DFT results

Cs2BrCl5 (P2/m)
functional: r²SCAN+rVV10
cell volume (8 atoms): 250.2 Å³
volume per atom: 31.28 Å³

monoclinic thallium antimony ditelluride (C2/m)
functional: r²SCAN
cell volume (Z = 2): 273.6 Å³

tetragonal O<sub>4</sub>RhTa (I4<sub>1</sub>md)
functional: PET-MAD-S 1.6 (machine-learned potential)
cell volume (Z = 4): 268.7 Å³
volume per atom: 11.20 Å³

Ba2Al6SnTe12 (C2)
functional: r²SCAN
cell volume: 2959 Å³
number of atoms in the cell: 84

spinel MgIn2O4 (Fd-3m)
functional: r²SCAN
cell volume (Z = 8): 715.6 Å³
volume per atom: 12.78 Å³

orthorhombic Al<sub>2</sub>Mg<sub>5</sub>Sb<sub>6</sub> (Pbam)
functional: r²SCAN+rVV10
cell volume: 666.1 Å³
number of formula units Z: 2

tetragonal AgNb<sub>2</sub> (I4/mmm)
functional: HSE
cell volume: 105.9 Å³
number of formula units Z: 2

KBr3 (R-3m)
functional: GGA-PBEsol
cell volume (hexagonal axes): 552.2 Å³
number of atoms in the cell: 12
volume per atom: 46.02 Å³